Simulation summary

According to r2SCAN, titanium tantalum nitride (Ti₂TaN₂) [P1̄, triclinic] has a magnetic moment of 0.00 μB per formula unit.

According to r2SCAN+U, KFeF4 [Cmcm] has a total magnetic moment of 0.00 μB/formula unit.